1. intermetallic CaPd2Au4 (I4/mmm, #139): r²SCAN G-modulus 34.5 GPa, Young's modulus 94.8 GPa, lateral contraction ratio ν 0.37, mass density 13.3 g/cm^3, inverse volume compressibility 125 GPa, elastic anisotropy (universal index) 0.96
2. ScAl4N5 (I-4m2), -2.25% uniaxial strain along [100]: r²SCAN cell length c 22.75 angstrom, mass density 3.355 g/cm^3, average nearest-neighbor distance ⟨d_NN⟩ 1.909 angstrom, shortest Sc–X distance (X in the first shell) 2.060 angstrom, longest Sc–neighbour distance in the first coordination sphere 2.065 angstrom, mean strain normal to the load axis 0.534 %
3. intermetallic Hf3Rh2CuAl3 (P-62m, #189): r²SCAN electric field gradient V_zz at Hf 16.4 ×10²¹ V/m², electric field gradient asymmetry η at the hafnium nucleus 0.05, magnitude of e²qQ/h at the Hf site 1340 MHz, highest ν_NQR(Hf) 287 MHz, electric field gradient V_zz at Rh 15.5 ×10²¹ V/m², electric field gradient asymmetry η at the rhodium nucleus 0.00
4. silicon monoselenide (Cmc2_1, #36), electrons: r2SCAN with spin–orbit coupling (remark: The undoped crystal's own electrons and holes change the coefficient by 10 μV/K or more up to 10¹⁸ per cm³ at 600 K and up to 10¹⁹ at 900 K, and the second set's often at heavier doping and lower temperature too. Those values hang on the gap, and on giving electrons and holes the same relaxation time. r2SCAN usually makes a gap too narrow. HSE06 gives these bands a gap of 1.01 eV) thermopower at 900 K for a doping level of 1e+18 cm⁻³ -214 μV K⁻¹, thermopower at 900 K for a doping level of 1e+19 cm⁻³ -371 μV K⁻¹, thermopower at 900 K for a doping level of 1e+20 cm⁻³ -218 μV K⁻¹, thermopower at 900 K for a doping level of 1e+21 cm⁻³ -82 μV K⁻¹